compound, symmetry, functional, result
tetragonal BaLa4Cu4FeO13, "P4/m, #83", r2SCAN+U, vibrational entropy (50 K) 44 J/(mol K); vibrational entropy (100 K) 156 J/(mol K); vibrational entropy (200 K) 382 J/(mol K); vibrational entropy (298 K) 561 J/(mol K); vibrational entropy (600 K) 927 J/(mol K); vibrational entropy (1000 K) 1210 J/(mol K)
orthorhombic LaGaAl2, "Amm2, #38", DFT (r2SCAN), energy above hull 29 meV/atom; cohesive energy 4.03 eV/atom; states at Fermi level 0.32 per eV per atom; unenhanced Sommerfeld coefficient 2.96 mJ/(mol K²); density 4.93 g/cm³